At the PBEsol level, LiPbCl3 (Cmcm, no. 63) shows a net moment of 0.00 μB/formula unit.

According to r2SCAN, chalcopyrite CuBS2 has a net moment of 0.00 μB/formula unit.

At the r²SCAN+rVV10 level, sodium iodate (Cc, no. 9) shows a net moment of 0.00 μB/formula unit.

At the WC level, La2YMoO6 (P1) (remark: not the ground state) shows a net moment of 3.0 μB/formula unit.

At the r2SCAN level, La2Co3IrSi4 (P-4m2, no. 115) shows a net moment of 0.00 μB/formula unit.

According to r2SCAN, Ag4MoTe4 (I-42m) (remark: another spin order may be lower) has a net moment of 2.00 μB/formula unit.

At the PBE0 level, zirconium orthosilicate (I41/amd, no. 141) shows a net moment of 0.00 μB/formula unit.

According to r2SCAN, Pb2Be8AlTaO14 (Pmc21, no. 26) has a net moment of 0.00 μB/formula unit.

At the vdW-DF2 level, FeV2TeO5 (Cm, no. 8) (remark: another spin order may be lower) shows a net moment of 3.70 μB/formula unit.

At the r2SCAN level, K2Be2MnS4 (I222, no. 23) shows a net moment of 0.00 μB/formula unit.

At the HSE06 level, Ca2Co3Cu (R-3m, no. 166) (remark: another spin order may be lower) shows a net moment of 4.43 μB/formula unit.

According to TPSS, Co2Pt2NiAl (P4mm, no. 99) (remark: another spin order may be lower) has a net moment of 3.32 μB/formula unit.